DFT results

With DFT (r2SCAN), we obtain for Sr2InF7 (P21/c) a vib. entropy (50 K) of 20 J/(mol K), a vib. entropy (100 K) of 73 J/(mol K), a vib. entropy (200 K) of 180 J/(mol K), a vib. entropy (298 K) of 263 J/(mol K), a vib. entropy (600 K) of 426 J/(mol K) and a vib. entropy (1000 K) of 550 J/(mol K).
Calculations on Pb6MoO6(BO3)2 (Cmcm, #63) with r2SCAN+rVV10 yield a vib. entropy (50 K) of 105 J/(mol K), a vib. entropy (100 K) of 242 J/(mol K), a vib. entropy (200 K) of 445 J/(mol K), a vib. entropy (298 K) of 594 J/(mol K), a vib. entropy (600 K) of 903 J/(mol K) and a vib. entropy (1000 K) of 1153 J/(mol K).
Calculations on MgGeB2O6 (C2/c, #15) with DFT (r2SCAN) yield a vib. entropy (50 K) of 2 J/(mol K), a vib. entropy (100 K) of 15 J/(mol K), a vib. entropy (200 K) of 59 J/(mol K), a vib. entropy (298 K) of 107 J/(mol K), a vib. entropy (600 K) of 233 J/(mol K) and a vib. entropy (1000 K) of 347 J/(mol K).
With DFT (r2SCAN), we obtain for ZrPtSi (Pnma, #62) a vib. entropy (50 K) of 7.5 J/(mol K), a vib. entropy (100 K) of 27.3 J/(mol K), a vib. entropy (200 K) of 62.7 J/(mol K), a vib. entropy (298 K) of 88.5 J/(mol K), a vib. entropy (600 K) of 138.0 J/(mol K) and a vib. entropy (1000 K) of 175.8 J/(mol K).
Calculations on ordered In0.25Al0.75Sb (P-43m, #215) with r2SCAN+rVV10 yield a vib. entropy (50 K) of 10.8 J/(mol K), a vib. entropy (100 K) of 26.8 J/(mol K), a vib. entropy (200 K) of 52.2 J/(mol K), a vib. entropy (298 K) of 70.0 J/(mol K), a vib. entropy (600 K) of 103.4 J/(mol K) and a vib. entropy (1000 K) of 128.6 J/(mol K).
With DFT (r2SCAN), we obtain for Zn3GaRhO6 (R3m, #160) a vib. entropy (50 K) of 12 J/(mol K), a vib. entropy (100 K) of 50 J/(mol K), a vib. entropy (200 K) of 134 J/(mol K), a vib. entropy (298 K) of 209 J/(mol K), a vib. entropy (600 K) of 374 J/(mol K) and a vib. entropy (1000 K) of 507 J/(mol K).
Calculations on ordered Ba3.5Ca0.5IrO6 (R32, #155) with DFT (r2SCAN) yield a vib. entropy (50 K) of 32 J/(mol K), a vib. entropy (100 K) of 97 J/(mol K), a vib. entropy (200 K) of 212 J/(mol K), a vib. entropy (298 K) of 301 J/(mol K), a vib. entropy (600 K) of 478 J/(mol K) and a vib. entropy (1000 K) of 615 J/(mol K).
Calculations on L12 NbRu3 (Pm-3m) with DFT (r2SCAN) yield a vib. entropy (50 K) of 9.6 J/(mol K), a vib. entropy (100 K) of 42.4 J/(mol K), a vib. entropy (200 K) of 98.0 J/(mol K), a vib. entropy (298 K) of 135.2 J/(mol K), a vib. entropy (600 K) of 203.2 J/(mol K) and a vib. entropy (1000 K) of 253.6 J/(mol K).
With DFT (r2SCAN), we obtain for scandium(III) sulfide (Sc2S3) (R-3, #148) a vib. entropy (50 K) of 7.0 J/(mol K), a vib. entropy (100 K) of 32.0 J/(mol K), a vib. entropy (200 K) of 88.0 J/(mol K), a vib. entropy (298 K) of 130.0 J/(mol K), a vib. entropy (600 K) of 212.5 J/(mol K) and a vib. entropy (1000 K) of 275.0 J/(mol K). Experimentally, Sc2S3 (Fddd) has a standard entropy of 29.5 cal/(mol K) (298 K).
With DFT (r2SCAN), we obtain for La6BiO12 (R-3, #148) a vib. entropy (50 K) of 42 J/(mol K), a vib. entropy (100 K) of 142 J/(mol K), a vib. entropy (200 K) of 340 J/(mol K), a vib. entropy (298 K) of 494 J/(mol K), a vib. entropy (600 K) of 800 J/(mol K) and a vib. entropy (1000 K) of 1037 J/(mol K).
With DFT (r2SCAN), we obtain for YFe6Ga6 (Immm, #71) a vib. entropy (50 K) of 26 J/(mol K), a vib. entropy (100 K) of 113 J/(mol K), a vib. entropy (200 K) of 278 J/(mol K), a vib. entropy (298 K) of 394 J/(mol K), a vib. entropy (600 K) of 612 J/(mol K) and a vib. entropy (1000 K) of 776 J/(mol K).
Calculations on TiP-type HfAs (P63/mmc) with DFT (r2SCAN) yield a vib. entropy (50 K) of 8.0 J/(mol K), a vib. entropy (100 K) of 24.8 J/(mol K), a vib. entropy (200 K) of 52.2 J/(mol K), a vib. entropy (298 K) of 70.4 J/(mol K), a vib. entropy (600 K) of 104.2 J/(mol K) and a vib. entropy (1000 K) of 129.6 J/(mol K).
With DFT (r2SCAN), we obtain for paradamite (Zn2(AsO4)(OH)) a vib. entropy (50 K) of 13.5 J/(mol K), a vib. entropy (100 K) of 46.8 J/(mol K), a vib. entropy (200 K) of 113.4 J/(mol K), a vib. entropy (298 K) of 169.2 J/(mol K), a vib. entropy (600 K) of 293.4 J/(mol K) and a vib. entropy (1000 K) of 396.9 J/(mol K).
With r2SCAN+rVV10, we obtain for C8H16Ba2O14 (P-1, #2) a vib. entropy (50 K) of 56 J/(mol K), a vib. entropy (100 K) of 168 J/(mol K), a vib. entropy (200 K) of 372 J/(mol K), a vib. entropy (298 K) of 540 J/(mol K), a vib. entropy (600 K) of 944 J/(mol K) and a vib. entropy (1000 K) of 1320 J/(mol K).
With r2SCAN+rVV10, we obtain for HgCd2Te3 (Cc) a vib. entropy (50 K) of 75.0 J/(mol K), a vib. entropy (100 K) of 148.2 J/(mol K), a vib. entropy (200 K) of 242.4 J/(mol K), a vib. entropy (298 K) of 300.0 J/(mol K), a vib. entropy (600 K) of 403.2 J/(mol K) and a vib. entropy (1000 K) of 479.4 J/(mol K).
With DFT (r2SCAN), we obtain for CsGdMo2O8 (P2/c, #13) a vib. entropy (50 K) of 42 J/(mol K), a vib. entropy (100 K) of 107 J/(mol K), a vib. entropy (200 K) of 216 J/(mol K), a vib. entropy (298 K) of 300 J/(mol K), a vib. entropy (600 K) of 478 J/(mol K) and a vib. entropy (1000 K) of 623 J/(mol K).